Q: What does SevenNet-0+D3(BJ) (machine-learned potential) give for Ba₂AgO₂F in R3̄m, no. 166?
A: The volume of the unit cell (hexagonal axes, 18 atoms) is 420.8 Å³.

Q: What does DFT (r2SCAN) give for Nb₃W₄Mo in P4/mmm, no. 123?
A: The unit cell volume (Z = 1) is 132.3 Å³.

Task: estimate the DFT (r2SCAN) result for CsTaBr₆ in C2/m, no. 12.
Answer: unit cell volume (Z = 2) 625.1 Å³ and volume per atom 39.07 Å³

Q: What does DFT (LDA) give for BAl₃Sb₄ in P4̄m2, no. 115?
A: The cell volume V is 206.5 Å³ and the number of formula units Z is 1.

Q: What does DFT (r2SCAN) give for HfTaSi in Ima2, no. 46?
A: The cell volume is 205.4 Å³ and the number of formula units Z is 4.

Q: What does DFT (r2SCAN) give for Mg3Co2Ru in Fd-3m?
A: The volume of the unit cell is 1531 Å³, the number of atoms in the cell is 96 and the volume per atom is 15.95 Å³.

Q: What does DFT (r2SCAN) give for Co₇Pt in Fm3̄m, no. 225?
A: The unit cell volume is 370.2 Å³, the number of atoms in the cell is 32 and the volume per atom is 11.57 Å³.

Task: estimate the DFT (r2SCAN) result for SiO2 in Fd-3m.
Answer: volume of the unit cell 405.7 Å³ and number of atoms in the cell 24

Q: What does PET-MAD-S 1.6 (machine-learned potential) give for Ti₂MoAlN₂ in Imm2, no. 44?
A: The cell volume V (12 atoms) is 143.4 Å³ and the volume per atom is 11.95 Å³.

Q: What does DFT (LDA) give for RbGaBr₂Cl in P1̄, no. 2?
A: The unit-cell volume (Z = 2) is 313.6 Å³.

Q: What does DFT (r2SCAN) give for Sc₃RhSi₃ in Pnma, no. 62?
A: The cell volume V (Z = 4) is 478.2 Å³ and the volume per atom is 17.08 Å³.

Task: estimate the DFT (r2SCAN) result for NdYCu₂O₄ in P3̄m1, no. 164.
Answer: volume of the unit cell 130.2 Å³, number of atoms in the cell 8 and volume per atom 16.28 Å³